{"formula": "rhombohedral PbAl3CdAs5", "sg": "No. 160", "xc": "r²SCAN", "unit cell volume (hexagonal axes, 30 atoms) [Å³]": 769.5, "volume per atom [Å³]": 25.65}
{"formula": "tetragonal WFe2MgSr6O14", "sg": "No. 75", "xc": "r2SCAN+U", "unit cell volume (48 atoms) [Å³]": 619.2}